First-principles data

Within r2SCAN, Sn2Te5 (space group R-3m, #166) is found to have an E_f of -0.10 eV/atom.
Within r2SCAN, PbPt7 (space group Fm-3m, #225) (+2% biaxial strain in the (110) plane, other dimensions held) (remark: doubtful) is found to have an E_strained − E_unstrained of 18.37 meV/atom.